As2P [Cm] by r²SCAN+rVV10 and r²SCAN => second-order elastic constant C46 6.1 GPa
HgCd4O5 [I4/m] by DFT-r2SCAN => second-order elastic constant C11 197 GPa, second-order elastic constant C12 116 GPa, second-order elastic constant C13 119 GPa, second-order elastic constant C33 210 GPa, second-order elastic constant C44 45.9 GPa, second-order elastic constant C66 42.6 GPa
Hf3Fe2Ag [P4/mmm, tetragonal] by DFT-r2SCAN => second-order elastic constant C11 224 GPa, second-order elastic constant C12 77.0 GPa, second-order elastic constant C13 95.2 GPa, second-order elastic constant C33 203 GPa, second-order elastic constant C44 54.0 GPa, second-order elastic constant C66 48.2 GPa
NdPdCd2 [Cmcm] by DFT-r2SCAN => second-order elastic constant C44 36.5 GPa, second-order elastic constant C55 53.3 GPa, second-order elastic constant C66 32.9 GPa
Gd2Mo4O15 [P-1, triclinic] by DFT-r2SCAN => second-order elastic constant C11 89.2 GPa, second-order elastic constant C12 39.3 GPa, second-order elastic constant C13 43.2 GPa, second-order elastic constant C22 112 GPa, second-order elastic constant C23 41.7 GPa, second-order elastic constant C33 125 GPa
Na2MnRh2S6 [C2/m] by DFT-r2SCAN => second-order elastic constant C11 144 GPa, second-order elastic constant C12 43.1 GPa, second-order elastic constant C13 27.1 GPa, second-order elastic constant C22 135 GPa, second-order elastic constant C23 27.4 GPa, second-order elastic constant C33 60.3 GPa
Pd5Si3 [C2/c, monoclinic] by DFT-r2SCAN => second-order elastic constant C46 6.2 GPa
Mg3Ir5Si2 [P4/mbm, tetragonal] by DFT-r2SCAN => second-order elastic constant C11 260 GPa, second-order elastic constant C12 118 GPa, second-order elastic constant C13 160 GPa, second-order elastic constant C33 203 GPa, second-order elastic constant C44 104 GPa, second-order elastic constant C66 96.2 GPa
CaAuGa2Al [Imm2] by DFT-r2SCAN => second-order elastic constant C44 40.9 GPa, second-order elastic constant C55 39.2 GPa, second-order elastic constant C66 38.7 GPa
SrCaMgSbAs [Cmc2_1, orthorhombic] by r²SCAN+rVV10 => second-order elastic constant C44 26.9 GPa, second-order elastic constant C55 30.9 GPa, second-order elastic constant C66 37.1 GPa
NbMnRuSn [F-43m, cubic] by DFT-r2SCAN => second-order elastic constant C11 202 GPa, second-order elastic constant C12 158 GPa, second-order elastic constant C44 86.6 GPa
LaCu3Ga2 [Cmmm] by DFT-r2SCAN => second-order elastic constant C44 64.8 GPa, second-order elastic constant C55 49.8 GPa, second-order elastic constant C66 43.3 GPa
Ag2RhF8 [C2/m] by DFT-r2SCAN => second-order elastic constant C46 -1.5 GPa
Mg2AgZn [Pmmm, orthorhombic] by DFT-r2SCAN => second-order elastic constant C44 59.4 GPa, second-order elastic constant C55 59.2 GPa, second-order elastic constant C66 51.9 GPa
Ag2Se2O7 [P-1, triclinic] by DFT-r2SCAN => second-order elastic constant C45 1.1 GPa, second-order elastic constant C46 3.8 GPa, second-order elastic constant C56 -1.5 GPa
MgIrF6 [P312, trigonal] by DFT-r2SCAN => second-order elastic constant C11 101 GPa, second-order elastic constant C12 46.5 GPa, second-order elastic constant C13 56.2 GPa, second-order elastic constant C33 125 GPa, second-order elastic constant C44 50.8 GPa, second-order elastic constant C15 2.5 GPa
Ta5Ru6Sb [Immm] by DFT-r2SCAN => second-order elastic constant C44 93.8 GPa, second-order elastic constant C55 95.5 GPa, second-order elastic constant C66 112 GPa
NaAgV2O4F4 [P2/c] by DFT-r2SCAN => second-order elastic constant C44 33.8 GPa, second-order elastic constant C55 29.3 GPa, second-order elastic constant C66 16.3 GPa, second-order elastic constant C15 -3.7 GPa, second-order elastic constant C25 7.1 GPa, second-order elastic constant C35 -10.6 GPa
InTaVO6 [C2/c, monoclinic] by r²SCAN+U => second-order elastic constant C11 363 GPa, second-order elastic constant C12 154 GPa, second-order elastic constant C13 122 GPa, second-order elastic constant C22 322 GPa, second-order elastic constant C23 118 GPa, second-order elastic constant C33 217 GPa
DyNiGa2 [Cmcm] by DFT-r2SCAN => second-order elastic constant C11 188 GPa, second-order elastic constant C12 79.1 GPa, second-order elastic constant C13 104 GPa, second-order elastic constant C22 142 GPa, second-order elastic constant C23 45.9 GPa, second-order elastic constant C33 172 GPa
Sc2Mn2Sn2C [C2/m, monoclinic] by DFT-r2SCAN => second-order elastic constant C44 60.0 GPa, second-order elastic constant C55 16.8 GPa, second-order elastic constant C66 54.5 GPa, second-order elastic constant C15 -3.7 GPa, second-order elastic constant C25 10.5 GPa, second-order elastic constant C35 -0.2 GPa
YCr2Si2C [P4/mmm, tetragonal] by DFT-r2SCAN => second-order elastic constant C11 338 GPa, second-order elastic constant C12 116 GPa, second-order elastic constant C13 68.9 GPa, second-order elastic constant C33 240 GPa, second-order elastic constant C44 97.8 GPa, second-order elastic constant C66 119 GPa
HfZr2Al [P4/mmm, tetragonal] by DFT-r2SCAN => second-order elastic constant C11 160 GPa, second-order elastic constant C12 75.4 GPa, second-order elastic constant C13 80.1 GPa, second-order elastic constant C33 161 GPa, second-order elastic constant C44 86.0 GPa, second-order elastic constant C66 75.0 GPa
MgTiIrGa [F-43m] by DFT-r2SCAN => second-order elastic constant C11 195 GPa, second-order elastic constant C12 146 GPa, second-order elastic constant C44 117 GPa